DFT results

r²SCAN+rVV10 predicts that TlGeF3 [P21/m, no. 11] has a b-axis hole mass mh,b of 0.80 m0, a hole effective mass along a direction 19° from [10−1] of 1.3 m0 and a hole effective mass along a direction 4° from [101] of 2.5 m0.
optB88-vdW predicts that MgSc3O [Cmmm, no. 65] (remark: doubtful: it includes the strain energy of another functional's geometry) has a total-energy difference E − E_Pm-3m of 19.66 meV per atom.
r²SCAN+rVV10 gives C21H21NO [P1, no. 1] a nearest-neighbour C–H distance of 1.08 Å, a nearest-neighbour C–O distance of 1.25 Å, a minimum C–C interatomic distance of 1.34 Å and a nearest-neighbour C–N distance of 1.34 Å.
r²SCAN gives NiPdPtCu [I-4m2] a μ0M of 0.34 T and a spin polarisation at the Fermi level of -47 %.